DFT results

Task: estimate the r²SCAN+rVV10 result for monoclinic LiAg2Bi3Se6 in No. 12.
Answer: mean Bader charge (Li) 0.90 e, mean Bader charge (Ag) 0.40 e, mean Bader charge (Bi) 1.13 e and mean Bader charge (Se) -0.85 e

Q: What does r²SCAN give for Ag2Al13 in P-1?
A: The width of hyperbolic range is 0.00 eV and the mean interband ε2 from 800 to 2500 nm is 77.